Task: estimate the r2SCAN meta-GGA result for Tm<sub>3</sub>Cu<sub>3</sub>In<sub>3</sub>N [P-6].
Answer: cell volume (10 atoms) 188.3 Å³

Task: estimate the r2SCAN meta-GGA result for Ba<sub>2</sub>In<sub>3</sub>Ge [R-3m].
Answer: cell volume (hexagonal axes) 530.8 Å³ and number of formula units Z 3

Task: estimate the DFT (PBEsol) result for Sb<sub>4</sub>AlNAs<sub>4</sub> [I-4].
Answer: cell volume 472.5 Å³ and number of formula units Z 2

Q: What does r2SCAN meta-GGA give for α-ZnP2 [P43212]?
A: The cell volume is 471.6 Å³ and the number of atoms in the cell is 24.

Task: estimate the GFN1-xTB (tight binding) result for clausthalite (PbSe).
Answer: cell volume (8 atoms) 208.0 Å³

Task: estimate the DFT (PBEsol) result for Ca<sub>2</sub>CdZnSe<sub>4</sub> [Amm2].
Answer: cell volume 471.3 Å³ and number of formula units Z 2

Task: estimate the rSCAN result for α-GeTe [R3m].
Answer: cell volume (hexagonal axes) 167.2 Å³, number of atoms in the cell 6 and volume per atom 27.87 Å³

Q: What does DFT-LDA give for CaMg<sub>5</sub>ZnCu [Imm2]?
A: The cell volume is 332.3 Å³ and the number of formula units Z is 2.

Task: estimate the HSE06 hybrid DFT result for InAl<sub>3</sub>N<sub>3</sub>As [Pm].
Answer: cell volume (Z = 1) 112.1 Å³

Task: estimate the r2SCAN+rVV10 result for Pt3In2Sb [P212121].
Answer: cell volume (24 atoms) 459.6 Å³

Task: estimate the DFT (PBE) result for SnPb<sub>2</sub>Ge<sub>3</sub> [I-4m2].
Answer: cell volume 388.5 Å³ and number of formula units Z 2

Q: What does PET-OMAD-S (machine-learned potential) give for CsRbZn<sub>2</sub>P<sub>2</sub> [P-3m1]?
A: The cell volume is 158.3 Å³ and the number of formula units Z is 1.